At the DFT-HSE06 level, monoclinic In2Ge2O7 shows a calculated smallest valence-to-conduction band gap at the same k-point of 3.888 eV. In the lab, it shows a band gap of 4.43 eV.
At the DFT-HSE06 level, Y3ScO6 in R-3 (+1.5% uniaxial strain along [0001]) shows a calculated smallest valence-to-conduction band gap at the same k-point of 6.141 eV, an energy relative to the unstrained structure of 1.288 meV atom⁻¹ and a uniaxial stress (+ tensile, − compressive) of 2.084 GPa.
According to DFT-HSE06, Fr2AgGaF6 in Fm-3m (+1.5% biaxial strain in the (111) plane) has a calculated smallest valence-to-conduction band gap at the same k-point of 4.853 eV, an energy relative to the unstrained structure of 1.668 meV atom⁻¹ and an average in-plane normal stress (+ tensile, − compressive) of 0.960 GPa.
At the SCAN level, KIrTe2 in P6_3/mmc shows a calculated smallest valence-to-conduction band gap at the same k-point of 1.140 eV.
At the SCAN+rVV10 level, CaGe4O9 in C2 (biaxially strained by +1% in the (010) plane) shows a calculated smallest valence-to-conduction band gap at the same k-point of 3.728 eV.
At the DFT-HSE06 level, Hf2SnPtSe8 in P3m1 shows a calculated smallest valence-to-conduction band gap at the same k-point of 1.682 eV.
At the DD-r²SCANH level, ordered In0.25Al0.75As in P-43m (ε = +1.6% along [001], all other strain components zero) shows a calculated smallest valence-to-conduction band gap at the same k-point of 2.199 eV.
At the DFT-HSE06 level, InGa3PNAs2 in Pmm2 shows a calculated smallest valence-to-conduction band gap at the same k-point of 0.516 eV.
According to DFT-HSE06, Cu3AgZn2Si2Te8 in C2 has a calculated smallest valence-to-conduction band gap at the same k-point of 1.070 eV.
According to TPSSh, MgCd3S2Se2 in R3m (biaxially strained by +3% in the (0001) plane) has a calculated smallest valence-to-conduction band gap at the same k-point of 1.126 eV.
According to DFT-HSE06, YAlO3 in Pnma (at 9 GPa) has a calculated smallest valence-to-conduction band gap at the same k-point of 7.428 eV.
At the DFT-PBEsol level, Sr2AuBiO6 in C2/m (under biaxial strain of +1.6% in the (010) plane, other dimensions fixed) shows a calculated smallest valence-to-conduction band gap at the same k-point of 1.500 eV.